Computed values

| formula | space group | theory | result |
|---|---|---|---|
| Sc₃Mn₃Co₁₀Ni₂ | Cm, #8 | r²SCAN | unit cell volume 465.5 Å³; number of atoms in the cell 36 |
| CoFe | Cmme | MACE-MPA-0 (machine-learned potential) | unit cell volume 92.54 Å³; number of formula units Z 4 |
| IrPt₃GeSi₃ | Pm, #6 | optB88-vdW | unit cell volume (8 atoms) 126.8 Å³ |
| Li₂TlP | Fm-3m, #225 | LDA | unit cell volume (16 atoms) 263.5 Å³ |
| Ca5Sb2As2 | Cmce | r2SCAN+rVV10 | unit cell volume 987.8 Å³; number of atoms in the cell 36 |
| Ag₂ZnGa | Pmm2, #25 | r2SCAN+rVV10 | unit cell volume 63.68 Å³; number of atoms in the cell 4; volume per atom 15.92 Å³ |
| Sr2TiRuO6 | P4/mmm | SevenNet-0 (machine-learned potential) | unit cell volume 123.9 Å³; number of formula units Z 1 |
| rock-salt ScAs | Fm-3m | PBEsol | unit cell volume (8 atoms) 158.3 Å³ |
| In₄Ga₃PAs₆ | R3m, #160 | r²SCAN | unit cell volume (hexagonal axes) 1077 Å³; number of formula units Z 3 |
| Ge₂Si | I-4m2, #119 | rev-vdW-DF2 | unit cell volume (12 atoms) 272.0 Å³ |
| YTaO4 | P21 | PBEsol | unit cell volume 140.5 Å³; number of formula units Z 2 |
| CdHgS2 | P3m1 | MACE-MPA-0 (machine-learned potential) | unit cell volume 106.9 Å³; number of formula units Z 1; volume per atom 26.72 Å³ |